DFT results

Formula  Space group  Theory  Result
K2AsS3  C2/m  an optimally tuned hybrid (PBE-based, with a spin-orbit correction)  calculated excess of the least direct gap over the band gap, by the optimally tuned hybrid 0.08 eV
MgCdTe2  Pmc21  GW (G₀W₀@r²SCAN)  calculated least direct gap 2.89 eV; quasiparticle weight at valence top 0.78; quasiparticle weight at conduction bottom 0.80; calculated band gap with spin-orbit coupling 2.64 eV; calculated least direct gap with spin-orbit coupling 2.64 eV
La2RhRuO8  P-1  r²SCAN  mean electron mass 37.00 m_e
Zr8C2N3  C2/m  r²SCAN  elastic constant (C46) -23.9 GPa